Computed values

We ran HSE06 on the (11-20) surface of W2RuNi2Si4 (P3m1) (5.9 Å film) and found that its work function is 4.6 eV.
When the MnHf2Si2 (221) surface (P4/mbm) is calculated with r2SCAN, the work function is 4.1 eV.
We ran r2SCAN+rVV10 on the (001) surface of Cu2GaAlTe4 (I-4) (ending in Cu (out of CuGa) over 2 Te) and found that its work function is 5.6 eV.
We ran r2SCAN on the Al8Mn4Gd (110) surface (I4/mmm) (outermost layer 2 Al, subsurface 2 Al and GdMn2) and found that its work function is 4.4 eV.
When the Ga2CuSc2 (010) surface (C2/m) (8.2 Å film) is calculated with HISS, the work function is 3.9 eV.
When the Sn7Mn5 (110) surface (I4mm) (outermost layer half a layer of Sn, subsurface Sn) is calculated with r2SCAN, the work function is 4.5 eV.
We ran r2SCAN on the GaCu2Ba (10-14) surface (R-3m) (outermost layer Cu, subsurface BaGa) and found that its work function is 2.7 eV.
When the C15 Co2Sc (100) surface (outermost layer Sc, subsurface 2 Co) is calculated with r2SCAN, the work function is 3.2 eV.
We ran r2SCAN on the InAg2SrGe (001) surface (Imm2) (outermost layer Sr, subsurface Ge) and found that its work function is 2.3 eV.
We ran RPBE on the monoclinic CoGe (510) surface (no spin) and found that its work function is 4.5 eV.
We ran TASK on the Ir2SrSi2 (100) surface (I4/mmm) (8.2 Å film) (remark: doubtful) and found that its work function is 3.8 eV.
We ran r2SCAN on the HfN (11-20) surface (P63/mmc) (4.7 Å film) and found that its work function is 3.5 eV. Experiment gives HfN (Fm-3m) a work function of 3.7 eV.
We ran r2SCAN on the Sc3ON (01-12) surface (R-3) and found that its work function is 2.9 eV.
When the CuRbTe2 (113) surface (P4/nmm) is calculated with r2SCAN+rVV10, the work function is 3.7 eV.
When the cubic Laves phase Pd2Sr (111) surface (outermost layer Pd, subsurface Sr) is calculated with r2SCAN, the work function is 2.8 eV.
We ran r2SCAN on the (311) surface of Zr2CuSi2 (C2/m) and found that its work function is 3.9 eV.
We ran r2SCAN on the (100) surface of V4Si2C (Pbam) (ending in V over V and Si) and found that its work function is 4.2 eV.
When the (101) surface of Fe9Ga (P4/m) is calculated with r2SCAN, the work function is 4.0 eV.
When the Ir3Fe4 (11-2) surface (C2/m) is calculated with r2SCAN, the work function is 5.0 eV.
We ran r2SCAN on the B33 PdZr (001) surface (outermost layer PdZr, subsurface PdZr) and found that its work function is 3.9 eV.
When the Rh2Ge (111) surface (Fm-3m) is calculated with r2SCAN, the work function is 4.9 eV.
When the Cr4InMgSe8 (100) surface (F-43m) (outermost layer 2 Se, subsurface 2 Cr) is calculated with r2SCAN, the work function is 5.6 eV.
When the (100) surface of Y2Mn2Si2C (C2/m) (ending in half a plane of Y over Si) is calculated with r2SCAN, the work function is 3.4 eV.
When the (101) surface of FePb2 (I4/mcm) is calculated with r2SCAN, the work function is 3.9 eV.